Calculated properties

We ran r²SCAN on marcasite-type OsP$_2$ and found that its isotropic average of the lattice thermal conductivity tensor at room temperature without isotopic disorder (phonon Boltzmann equation, r2SCAN meta-GGA) is 39.80 W m-1 K-1 and its fractional four-phonon contribution to the inverse lifetime of heat-carrying phonons at room temperature from Boltzmann transport theory at the r2SCAN level is 1 %.
We ran r²SCAN on tetragonal Cu$_2$HgO$_4$ (#88) and found that its isotropic average of the lattice thermal conductivity tensor at room temperature without isotopic disorder (phonon Boltzmann equation, r2SCAN meta-GGA) is 5.49 W m-1 K-1 and its fractional four-phonon contribution to the inverse lifetime of heat-carrying phonons at room temperature from Boltzmann transport theory at the r2SCAN level is 7 %.
We ran r²SCAN on AcCoN3 (C2/m) and found that its isotropic average of the lattice thermal conductivity tensor at room temperature without isotopic disorder (phonon Boltzmann equation, r2SCAN meta-GGA) is 2.61 W m-1 K-1, its fractional four-phonon contribution to the inverse lifetime of heat-carrying phonons at room temperature from Boltzmann transport theory at the r2SCAN level is 19 % and its κ$_L$/κ$_L$,bulk for a grain size of 50 nm (r2SCAN, 300 K) is 63 %.